Sc4SeS5 (Cm) / DFT (r2SCAN) / magnetic moment: 0.00 μB/formula unit
Na2HgMnI6 (R3) / r2SCAN+U+rVV10 / magnetic moment: 0.00 μB/formula unit
Gd6Tl23B (Fm-3m) / PBE+U (remark: another spin order may be lower) / magnetic moment: 45.75 μB/formula unit
TiCuBi (Pmma) / r2SCAN+rVV10 / magnetic moment: 0.73 μB/formula unit
K2MnPt3Se6 (R-3m) / r2SCAN+rVV10 / magnetic moment: 0.00 μB/formula unit
defect chalcopyrite CdAl2Se4 / DFT-PBE / magnetic moment: 0.00 μB/formula unit
LaCeO2 (C2/m) / DFT (r2SCAN) (remark: the magnetic order is undecided) / magnetic moment: 2.17 μB/formula unit
Ni2MoTe6 (C2/m) / rVV10 (remark: not the ground state; doubtful: the cells may differ in a second way, such as a distortion that only some of them made, so their differences needn't come from the stated change) / magnetic moment: 0.87 μB/formula unit
MnFe2In (Fm-3m) / DFT-PBEsol (remark: another spin order may be lower) / magnetic moment: 2.06 μB/formula unit
α-Zn2V2O7 / DFT (r2SCAN) / magnetic moment: 0.00 μB/formula unit
LiMgVO4 (Cmcm) / DFT (r2SCAN) / magnetic moment: 0.00 μB/formula unit
Mn2AuPd (Pmmm) / LDA (VWN) / magnetic moment: 0.00 μB/formula unit
Ba3Pb5 (Cmcm) / DFT-PBE / magnetic moment: 0.00 μB/formula unit
Cu3Au-type MnNi3 / rSCAN / magnetic moment: 5.51 μB/formula unit
Fe4CoSn4 (I4/m) / DFT (r2SCAN) (remark: other calculations of this phase find no net moment) / magnetic moment: 11.71 μB/formula unit
MgGe(OH)6 (P1) / r2SCAN+U+rVV10 / magnetic moment: 0.00 μB/formula unit
C4H12Br4FeP (F-43m) / TASK (remark: other calculations of this phase find no net moment) / magnetic moment: 5.00 μB/formula unit
HfTi3Sn2 (P-6m2) / DFT (r2SCAN) / magnetic moment: 0.00 μB/formula unit
Fr2NiO2 (I4/mmm) / r2SCAN+U+rVV10 / magnetic moment: 0.00 μB/formula unit
Sr3P2H4 (R-3m) / r2SCAN+rVV10 / magnetic moment: 0.00 μB/formula unit
Ba2LaSi2O2N2F5 (I-4) / DFT (r2SCAN) / magnetic moment: 0.00 μB/formula unit
Lu8Te (P-62m) / r2SCAN+rVV10 / magnetic moment: 0.00 μB/formula unit
SrPtSi (P213) / DFT (r2SCAN) / magnetic moment: 0.00 μB/formula unit
TiVO3 (R-3) / DFT (r2SCAN) / magnetic moment: 0.00 μB/formula unit